MgCd₂S₃ [Immm, orthorhombic], (010) surface, 10.7 Å thick film by rev-vdW-DF2 (remark: doubtful: it includes the strain energy of another functional's geometry) → surface formation energy 0.54 J m⁻²
LiTa2B6 [P6/mmm], (11-21) surface by r²SCAN → surface formation energy 2.77 J m⁻²
CaY2BeO5 [Pna21], (011) surface by r²SCAN (remark: may be polar) → surface formation energy 1.42 J m⁻²
HfN₂ [I4/mcm, tetragonal], (114) surface by r²SCAN → surface formation energy 1.65 J m⁻²
Hf₃Te [I4̄, tetragonal], (110) surface by r²SCAN → surface formation energy 0.80 J m⁻²
Ag₂HgSnTe₂Se₂ [C2, monoclinic], (001) surface, terminated by a half-occupied layer of Hg over Te by r2SCAN+rVV10 → surface formation energy 0.37 J m⁻²
MgAl₃SnN₅ [P2₁, monoclinic], (103̄) surface by r²SCAN → surface formation energy 1.99 J m⁻²
Bi23MoAs8Te24 [P1], (001) surface by r2SCAN+rVV10 → surface formation energy 0.33 J m⁻²
TiTa₄Nb₅ [P4/mmm, tetragonal], (110) surface, 9.3 Å thick film by r²SCAN → surface formation energy 2.27 J m⁻²
ilmenite CdSnO₃, (101̄4) surface, terminated by O over 2 O by r²SCAN → surface formation energy 1.08 J m⁻²
Ta₅Nb₄Pd [P4/mmm, tetragonal], (101) surface, 12.8 Å thick film by HSE06 (remark: doubtful: it includes the strain energy of another functional's geometry) → surface formation energy 2.62 J m⁻²
LaGe₂ [P6/mmm, hexagonal], (213̄0) surface by r2SCAN+rVV10 → surface formation energy 0.75 J m⁻²
C₁₆H₂₆Cu₂N₄O₁₂ [P1̄, triclinic], (010) surface, terminated by H (out of H₂O) over a half-occupied layer of H, C, HO (out of H₂O) and H by r2SCAN+rVV10 → surface formation energy 0.18 J m⁻²
Mn₄Fe₃Al [Fmmm, orthorhombic], (110) surface by r²SCAN → surface formation energy 2.12 J m⁻²
EuHgPb [P63mc], (10-10) surface, 8.6 Å film by PET-OMat-S (machine-learned potential) → surface formation energy 0.63 J m⁻²
CuAlSi₂As₄ [I4̄, tetragonal], (001) surface by r²SCAN (remark: may be polar) → surface formation energy 0.94 J m⁻²
ordered Hg₀.₅Cd₁.₅InAsS₂ [Pmn2₁, orthorhombic], (100) surface by r²SCAN → surface formation energy 0.44 J m⁻²
YNiCuSi2 [I-4m2], (104) surface, no spin by r²SCAN → surface formation energy 1.65 J m⁻²
V₃Cr₂Ru [P4/mmm, tetragonal], (110) surface, 6.2 Å thick film by PET-OMat-S (machine-learned potential) → surface formation energy 2.97 J m⁻²
B4C [Cm], (11-1) surface by r²SCAN (remark: may be polar) → surface formation energy 3.52 J m⁻²
BaRuZn₂Ga [P4/mmm, tetragonal], (100) surface, terminated by a half-occupied layer of BaZn over RuZnGa by r²SCAN → surface formation energy 1.08 J m⁻²
BaPt₂SnBi [P2₁/m, monoclinic], (112̄) surface by r²SCAN → surface formation energy 0.70 J m⁻²
SrCu₂Si₂ [I4/mmm, tetragonal], (102) surface by r²SCAN → surface formation energy 1.07 J m⁻²
CuNb₃O₈ [P2₁/c, monoclinic], (101̄) surface by r²SCAN → surface formation energy 0.87 J m⁻²
Ba₂SnTe₅ [Pnma, orthorhombic], (011) surface, terminated by Ba over 2 Te by r2SCAN+rVV10 → surface formation energy 0.43 J m⁻²
Ru₂Ir₂Si₃P [P2₁/c, monoclinic], (100) surface by r²SCAN → surface formation energy 1.52 J m⁻²
InSBr [Pbca, orthorhombic], (102) surface by r²SCAN → surface formation energy 0.14 J m⁻²
Si2BSb [I-42d], (001) surface by r²SCAN → surface formation energy 1.19 J m⁻²
Cs₃Ag₃Bi₂ [C2/m, monoclinic], (401) surface by r²SCAN (remark: may be polar) → surface formation energy 0.28 J m⁻²
Na₃HoCl₆ [P2₁/c, monoclinic], (001) surface, terminated by NaCl over Cl by r2SCAN+rVV10 → surface formation energy 0.32 J m⁻²
ordered GeSiBr₀.₅Cl₀.₅ [P3̄m1, trigonal], (0001) surface by r2SCAN+rVV10 → surface formation energy 0.10 J m⁻²
BaCdO₂ [Pnma, orthorhombic], (001) surface, 17.9 Å thick film by optB88-vdW (remark: doubtful: it includes the strain energy of another functional's geometry) → surface formation energy 1.19 J m⁻²